ScInAlN3 (Cc, no. 9) by LDA → cell volume V (Z = 4) 308.2 Å³
HfNb3C4 (Pm-3m) by r2SCAN → cell volume V 92.16 Å³, number of atoms in the cell 8, volume per atom 11.52 Å³
Cu3Au-type PdCu3 by PET-OMAD-S (machine-learned potential) → cell volume V 48.83 Å³, number of atoms in the cell 4
KSbP2S6 (P21) by r2SCAN → cell volume V (Z = 2) 513.2 Å³
PtAl3 (P6_3/mmc, no. 194) by PET-OMat-S (machine-learned potential) → cell volume V 131.3 Å³, number of formula units Z 2, volume per atom 16.41 Å³
GaBP2 (P-4m2, no. 115) by PBE → cell volume V (Z = 1) 63.75 Å³
Nb4W3 (R-3m, no. 166) by r2SCAN → cell volume V (hexagonal axes, 21 atoms) 354.9 Å³, volume per atom 16.90 Å³
Cu by PBE → cell volume V (4 atoms) 48.29 Å³
SrZnAsH (P3m1, no. 156) by HSE06 → cell volume V 74.95 Å³, number of atoms in the cell 4
DyHf4Hg5 (Cmmm, no. 65) by r2SCAN → cell volume V (Z = 2) 440.4 Å³
Pb4SSe2Te (Cm, no. 8) by PET-OMat-S (machine-learned potential) → cell volume V 488.2 Å³, number of formula units Z 2
Ca2FeCo3Si2P2 (C2) by HSE06 → cell volume V (20 atoms) 281.4 Å³